{"compound": "triclinic CmBr4", "space_group": "No. 2", "method": "r2SCAN+rVV10", "unit-cell volume (10 atoms) [Å³]": 326.6, "volume per atom [Å³]": 32.66}